Calculated properties

monoclinic MgHg2Cl6 (space group C2/m) | rVV10 | softest optical mode frequency at q = 0 (negative if unstable) 21.67 cm⁻¹